| formula | symmetry | method | result |
|---|---|---|---|
| Ag2AuVTe4 | P-42m | PET-OMat-S (machine-learned potential) | unit cell volume 268.3 Å³; number of formula units Z 1 |
| ZrMoO4 | P2/c | r2SCAN meta-GGA | unit cell volume (Z = 2) 143.9 Å³ |
| Cu2HgO4 | I4_1/amd | r2SCAN+U | unit cell volume 347.2 Å³; number of formula units Z 4 |
| TiW2 | P6_3/mmc | EAM (force field) | unit cell volume (12 atoms) 218.4 Å³ |
| LiYAuAl | F-43m | DFT (PBEsol) | unit cell volume 288.7 Å³; number of formula units Z 4; volume per atom 18.05 Å³ |
| Sn8C7Ge | P3m1 | rev-vdW-DF2 | unit cell volume 281.0 Å³; number of atoms in the cell 16; volume per atom 17.56 Å³ |
| In3GaTe4 | P31m | r2SCAN+rVV10 | unit cell volume 826.1 Å³; number of formula units Z 3 |
| Au6In5 | C2/m | DFT (PBEsol) | unit cell volume (Z = 2) 450.2 Å³ |
| LiSr3AlAs2Se2 | P2/m | r2SCAN meta-GGA | unit cell volume 474.7 Å³; number of formula units Z 2 |
| Li2GaAlTe4 | I-4 | DFT (PBE) | unit cell volume 491.8 Å³; number of formula units Z 2 |
| orthorhombic-I HfO2 | Pbca | MACE-MPA-0+D3(BJ) (machine-learned potential) | unit cell volume 277.7 Å³; number of formula units Z 8; volume per atom 11.57 Å³ |
| BiSb (bismuth antimonide) | Fm-3m | DFT (PBEsol) | unit cell volume 248.7 Å³; number of formula units Z 4; volume per atom 31.08 Å³ |
| Fe2OCl4 | C2/m | r2SCAN+U+rVV10 | unit cell volume (Z = 6) 900.1 Å³ |
| Ba2N | R-3m | DFT (PBEsol) | unit cell volume (hexagonal axes, Z = 3) 299.7 Å³ |
| In2S2Te | I41md | SevenNet-0 (machine-learned potential) | unit cell volume (Z = 4) 685.4 Å³; volume per atom 34.27 Å³ |
| BaCuBi3 | Pmn2_1 | r2SCAN+rVV10 | unit cell volume (Z = 2) 302.6 Å³ |